Computed values

According to DFT-PBEsol, rutile CoF2 (remark: not the ground state) has a unit-cell volume (6 atoms) of 67.94 Å³.
According to PET-MAD-S 1.6 (machine-learned potential), Au2AgSn (Cmcm) has a cell volume V of 312.3 Å³, a number of atoms in the cell of 16 and a volume per atom of 19.52 Å³.
According to PBE+U, LuMn4Cu3O12 (Im-3, No. 204) has a conventional cell volume (40 atoms) of 403.2 Å³.
According to DFT-r2SCAN, Mn4ZnGa3 (C2, No. 5) has a unit cell volume of 231.7 Å³ and a number of formula units Z of 2.
According to rigid-ion Morse (force field), Ni3ZnO4 (Pm-3n) has a unit cell volume of 175.7 Å³ and a number of atoms in the cell of 16.
At the PET-OMat-S (machine-learned potential) level, In5GaP6 (Pm, No. 6) shows a unit cell volume of 305.5 Å³ and a number of formula units Z of 1.
At the MACE-MPA-0 (machine-learned potential) level, InAl2BN4 (P3m1) shows a volume of the unit cell of 85.38 Å³ and a number of formula units Z of 1.
At the DFT-PBE level, T′-Nd2CuO4 (I4/mmm) shows a unit cell volume of 195.2 Å³, a number of formula units Z of 2 and a volume per atom of 13.94 Å³.
According to DFT-r2SCAN, Cs2AgCuO4 (Amm2, No. 38) has a cell volume of 371.0 Å³ and a number of formula units Z of 2.
According to DFT-r2SCAN, Sc2Sn3Br12 (P2_1/m, No. 11) has a cell volume (34 atoms) of 1179 Å³ and a volume per atom of 34.68 Å³.
According to DFT-r2SCAN, TlBa2TaNb2O10 (Cmcm, No. 63) has a volume of the unit cell of 1014 Å³ and a number of atoms in the cell of 64.
At the BEEF-vdW level, Pb2In2S3Po2 (P-3m1, No. 164) shows a unit cell volume of 273.8 Å³, a number of atoms in the cell of 9 and a volume per atom of 30.42 Å³.
At the DFT-HSE06 level, K2SnH6 (P-3m1, No. 164) shows a unit cell volume (9 atoms) of 131.7 Å³ and a volume per atom of 14.63 Å³.
At the DFT-r2SCAN level, ThCuIn (F-43m, No. 216) shows a unit cell volume of 294.7 Å³ and a number of formula units Z of 4.
At the MACE-MPA-0 (machine-learned potential) level, PbGe2WO8 (Cmm2, No. 35) shows a unit cell volume (Z = 2) of 280.6 Å³.
According to DFT-r2SCAN, URhGe2 (Immm, No. 71) has a unit cell volume of 613.8 Å³, a number of formula units Z of 8 and a volume per atom of 19.18 Å³.